hcp Zr by optB88-vdW => unit cell volume (2 atoms) 46.18 Å³, volume per atom 23.09 Å³
BaCu2S2 (space group Pnma) by DFT-PBE => unit cell volume 391.0 Å³, number of formula units Z 4
K₂NaGeOF₅ (space group I4mm) by MACE-MPA-0+D3(BJ) (machine-learned potential) => unit cell volume (Z = 2) 287.7 Å³, volume per atom 14.38 Å³
Ti₂Cd (space group I4/mmm) by PET-OMAD-S (machine-learned potential) => unit cell volume 105.6 Å³, number of atoms in the cell 6
CaPu2Cl8 (space group C2/m) by r2SCAN+rVV10 => unit cell volume (22 atoms) 575.3 Å³
YSc3Te6 (space group P21/m) by r2SCAN+rVV10 => unit cell volume 579.8 Å³, number of atoms in the cell 20
B1 YC by HISS+SOC => unit cell volume 130.8 Å³, number of formula units Z 4
SrMgNH (space group R3m) by PBEsol+D3(BJ) => unit cell volume (hexagonal axes) 171.3 Å³, number of formula units Z 3
ordered Mg₂.₅Cd₀.₅Zn₂Sn (space group I4/mmm) by DFT-r2SCAN => unit cell volume (24 atoms) 469.2 Å³, volume per atom 19.55 Å³
LiAgF₂ (space group R3̄m) by SevenNet-0 (machine-learned potential) => unit cell volume (hexagonal axes, Z = 3) 153.2 Å³
ordered W₀.₅Mo₀.₅O₃ (space group Pmma) by PET-OMAD-S (machine-learned potential) => unit cell volume (16 atoms) 223.1 Å³
Mg₃CdV₄F₁₆ (space group Cmmm) by r2SCAN+U => unit cell volume 585.6 Å³, number of formula units Z 2
K₂MnP₂S₇ (space group P1̄) by r2SCAN+rVV10 => unit cell volume (24 atoms) 583.0 Å³, volume per atom 24.29 Å³
Nb₃Mo₂WRu₃Ni₃ (space group P1̄) by SevenNet-l3i5 (machine-learned potential) => unit cell volume 176.9 Å³, number of formula units Z 1
Sc₄PTeS₂ (space group Imma) by DFT-PBEsol => unit cell volume 624.2 Å³, number of atoms in the cell 32
Sc2Zr4Ge3C3 (space group C2/c) by DFT-r2SCAN => unit cell volume 798.7 Å³, number of formula units Z 4, volume per atom 16.64 Å³
NaMnCl₃ (space group R3̄) by r2SCAN+rVV10 => unit cell volume (hexagonal axes, 30 atoms) 680.6 Å³, volume per atom 22.69 Å³
InAlO₃ (space group R32) by DFT-PBEsol => unit cell volume (hexagonal axes) 318.2 Å³, number of formula units Z 6
CsAuS (space group Cmcm) by r2SCAN+rVV10 => unit cell volume 387.0 Å³, number of atoms in the cell 12
IrPt₂Pd (space group P4/mmm) by DFT-r2SCAN => unit cell volume 59.67 Å³, number of atoms in the cell 4, volume per atom 14.92 Å³
Co5InSe8 (space group C2/m) by DFT-r2SCAN => unit cell volume (Z = 2) 520.5 Å³
Ge3ZrO8 (space group Cmmm) by DFT-PBEsol => unit cell volume 236.5 Å³, number of atoms in the cell 24, volume per atom 9.855 Å³
MoCoP₂ (space group P6₃/mmc) by DFT-r2SCAN => unit cell volume (Z = 2) 104.4 Å³
LaMn₂Ga₂ (space group I4/mmm) by DFT-HSE06 (remark: not the ground state) => unit cell volume (10 atoms) 216.0 Å³
CdZn2Bi2 (space group P-3m1) by DFT-PBEsol => unit cell volume 126.5 Å³, number of formula units Z 1, volume per atom 25.31 Å³
BaSrMgS₂Br₂ (space group Cmcm) by DFT-HSE06 => unit cell volume (Z = 4) 790.8 Å³, volume per atom 28.24 Å³
Ir₂TiAl (space group P4/mmm) by DFT-r2SCAN => unit cell volume 56.72 Å³, number of atoms in the cell 4, volume per atom 14.18 Å³
Mn₂NiPtSb₂ (space group I4̄2d) by DFT-r2SCAN => unit cell volume 445.0 Å³, number of atoms in the cell 24
Zn₂Al₂S₂Se₃ (space group P3̄m1) by HSE06+D3 => unit cell volume (Z = 1) 191.1 Å³
ordered Bi₂S₁.₅Te₁.₅ (space group C2/m) by optB88-vdW => unit cell volume (20 atoms) 655.8 Å³
Cu2InSn (space group Pmm2) by DFT-r2SCAN => unit cell volume 223.7 Å³, number of formula units Z 3, volume per atom 18.64 Å³
MgTi₄InN₂ (space group P6̄m2) by DFT-r2SCAN => unit cell volume (Z = 1) 116.1 Å³, volume per atom 14.51 Å³